AlGaAs2(100) (P-4m2) [zincblende (110)]/ZnGeAs2(110) (I-42d) stack | r²SCAN+rVV10 with dielectric-dependent hybrid r²SCAN band edges (remark: not checked against measurements) | valence band offset (AlGaAs2 relative to ZnGeAs2): -0.42 eV | conduction band offset (AlGaAs2 relative to ZnGeAs2): 0.46 eV
F-43m CuCl(100) on F-43m ZnS(100), fit 2 | HSE06 (remark: this method missed its lab check) | valence band offset (CuCl relative to ZnS): 0.98 eV | conduction band offset (CuCl relative to ZnS): -0.07 eV
LiCl(100) (Fm-3m)/InNbO4(110) (P2/c) stack, fit 2 | r²SCAN+rVV10 with HSE06 band edges | valence band offset (LiCl relative to InNbO4): 0.867 eV | conduction band offset (LiCl relative to InNbO4): 3.89 eV
YI3(0001) (R-3)/UO2F2(0001) (R-3m) stack | r²SCAN+rVV10 with HSE06 band edges | valence band offset (YI3 relative to UO2F2): 3.22 eV | conduction band offset (YI3 relative to UO2F2): 2.29 eV
F-43m BeSe(110) on R-3m Bi2Te2Se(0001) | r²SCAN+rVV10 with HSE06 band edges | valence band offset (BeSe relative to Bi2Te2Se): -1.08 eV | conduction band offset (BeSe relative to Bi2Te2Se): 1.96 eV
HgCdTe2(001) (P-4m2) [zincblende (100)]/AgInTe2(001) (I-42d) stack | r²SCAN+rVV10 with dielectric-dependent hybrid r²SCAN band edges (remark: not checked against measurements) | valence band offset (HgCdTe2 relative to AgInTe2): -0.13 eV | conduction band offset (HgCdTe2 relative to AgInTe2): -0.56 eV
I41/a AgTcO4(001) on P-1 HfZrO4(001) [baddeleyite (001)] | r²SCAN+rVV10 with HSE06 band edges | valence band offset (AgTcO4 relative to HfZrO4): 0.155 eV | conduction band offset (AgTcO4 relative to HfZrO4): -2.70 eV
P-4m2 AlGaAs2(100) [zincblende (110)] on Pnma P2O5(100) | r²SCAN+rVV10 with HSE06 band edges | valence band offset (AlGaAs2 relative to P2O5): 4.26 eV | conduction band offset (AlGaAs2 relative to P2O5): -1.60 eV
SnSe2(0001) (P-3m1)/SiSe2(100) (Ibam) stack | r²SCAN+rVV10 with HSE06 band edges | valence band offset (SnSe2 relative to SiSe2): -0.0980 eV | conduction band offset (SnSe2 relative to SiSe2): -1.49 eV
BP(110) (F-43m)/AlAs(110) (F-43m) stack | r²SCAN+rVV10 with HSE06 band edges | valence band offset (BP relative to AlAs): 0.45 eV | conduction band offset (BP relative to AlAs): 0.42 eV
CsH(100) (Fm-3m)/Ca3SnO(100) (Pm-3m) stack | r²SCAN+rVV10 with HSE06 band edges | valence band offset (CsH relative to Ca3SnO): -3.66 eV | conduction band offset (CsH relative to Ca3SnO): -0.68 eV
Fm-3m SrO(100) on P21/m PbTi3O7(100) | r²SCAN+rVV10 with HSE06 band edges | valence band offset (SrO relative to PbTi3O7): -0.191 eV | conduction band offset (SrO relative to PbTi3O7): 1.30 eV
P(010) (Cmce)/GaN(110) (F-43m) stack | r²SCAN+rVV10 with HSE06 band edges | valence band offset (P relative to GaN): 3.40 eV | conduction band offset (P relative to GaN): 0.789 eV
Ag2SiS3(001) (P21/c)/RuTe2(100) (Pa-3) stack | r²SCAN+rVV10 with HSE06 band edges | valence band offset (Ag2SiS3 relative to RuTe2): -0.23 eV | conduction band offset (Ag2SiS3 relative to RuTe2): 1.58 eV
MgTe2(100) (Pa-3)/ScAlN2(010) (Pmc21) [wurtzite (10-10)] stack | r²SCAN+rVV10 with HSE06 band edges | valence band offset (MgTe2 relative to ScAlN2): 1.79 eV | conduction band offset (MgTe2 relative to ScAlN2): -0.68 eV
P4/nmm SnO(001) on Fm-3m KBr(100) | r²SCAN+rVV10 with HSE06 band edges | valence band offset (SnO relative to KBr): 2.38 eV | conduction band offset (SnO relative to KBr): -2.89 eV
NaBr(100) (Fm-3m)/SrO(100) (Fm-3m) stack | r²SCAN+rVV10 with HSE06 band edges | valence band offset (NaBr relative to SrO): -1.43 eV | conduction band offset (NaBr relative to SrO): -0.863 eV
ZnS(110) (F-43m)/AlP(110) (F-43m) stack | r²SCAN+rVV10 with HSE06 band edges | valence band offset (ZnS relative to AlP): -0.637 eV | conduction band offset (ZnS relative to AlP): 0.502 eV
ZrOS(110) (P213)/BaTiO3(11-20) (R3m) stack | r²SCAN+rVV10 with HSE06 band edges | valence band offset (ZrOS relative to BaTiO3): 1.91 eV | conduction band offset (ZrOS relative to BaTiO3): 1.72 eV
KBrO3(11-20) (R3m)/CaMg2As2(10-11) (P-3m1) stack, fit 2 | r²SCAN+rVV10 with HSE06 band edges | valence band offset (KBrO3 relative to CaMg2As2): -4.14 eV | conduction band offset (KBrO3 relative to CaMg2As2): -1.19 eV
InGaP2(112) (P-4m2) [zincblende (110)]/SiGe(110) (F-43m) stack, fit 2 | r²SCAN+rVV10 with dielectric-dependent hybrid r²SCAN band edges (remark: not checked against measurements) | valence band offset (InGaP2 relative to SiGe): -0.71 eV | conduction band offset (InGaP2 relative to SiGe): 0.17 eV
MoS2(0001) (R3m)/CaF2(111) (Fm-3m) stack | r²SCAN+rVV10 with HSE06 band edges | valence band offset (MoS2 relative to CaF2): 3.79 eV | conduction band offset (MoS2 relative to CaF2): -4.29 eV
BeO(10-10) (P63mc)/GdAlO3(110) (Pnma) stack | r²SCAN+rVV10 with HSE06 band edges (remark: 4f levels left out) | valence band offset (BeO relative to GdAlO3): 0.562 eV | conduction band offset (BeO relative to GdAlO3): 3.32 eV
P4mm PbTiO3(100) on Fm-3m Xe(111) | r²SCAN+rVV10 with HSE06 band edges | valence band offset (PbTiO3 relative to Xe): 2.20 eV | conduction band offset (PbTiO3 relative to Xe): -1.91 eV